HfZr3O8 [Pm-3m]
functional: r2SCAN
unit-cell volume: 131.2 Å³
number of formula units Z: 1

Hg4 Mg2 S1 Se5 [P3m1]
functional: SevenNet-l3i5 (machine-learned potential)
unit-cell volume: 347.6 Å³
number of atoms in the cell: 12

Sr5CaHg4 [P4/mmm]
functional: PBEsol
unit-cell volume: 332.1 Å³
number of atoms in the cell: 10

monoclinic AlNbO4
functional: PBE
unit-cell volume: 289.3 Å³
number of formula units Z: 4

ordered Si0.5Sn0.5 [R-3m]
functional: GFN1-xTB (tight binding)
unit-cell volume (hexagonal axes): 656.9 Å³
number of atoms in the cell: 24
volume per atom: 27.37 Å³

Ge2 S1 Se2 Sn1 [P-3m1]
functional: PET-MAD-S 1.6 (machine-learned potential)
unit-cell volume: 138.9 Å³
number of formula units Z: 1

K1 O6 Sc1 Zr2 [Imm2]
functional: SevenNet-0 (machine-learned potential)
unit-cell volume: 267.5 Å³
number of formula units Z: 2
volume per atom: 13.38 Å³

Hg4 S1 Se1 Te6 Zn4 [P1]
functional: N12
unit-cell volume: 475.8 Å³
number of formula units Z: 1
volume per atom: 29.74 Å³

O4 Os1 Tl1 [I41/a]
functional: r2SCAN
unit-cell volume (Z = 4): 433.4 Å³

CsCl-type LaHg [Pm-3m]
functional: PBEsol
unit-cell volume: 56.54 Å³
number of atoms in the cell: 2
volume per atom: 28.27 Å³

Cd1 Hg1 S1 Se1 [R3m]
functional: HSE06
unit-cell volume (hexagonal axes): 660.0 Å³
number of formula units Z: 6

I6 Sn1 Sr2 [C2/m]
functional: SevenNet-l3i5+D3(BJ) (machine-learned potential)
unit-cell volume: 775.9 Å³
number of formula units Z: 2
volume per atom: 43.11 Å³

Ba1 Ga2 In2 [I4/mmm]
functional: PBEsol
unit-cell volume: 250.7 Å³
number of formula units Z: 2

C7H6N2S8 [C2]
functional: r2SCAN+D3(BJ)
unit-cell volume (92 atoms): 1299 Å³

Be1 Cd1 P4 Si1 Sn1 [I-4]
functional: PBEsol
unit-cell volume (Z = 2): 326.3 Å³

Ag1 As1 F6 I2 [P2/m]
functional: r2SCAN
unit-cell volume (10 atoms): 216.2 Å³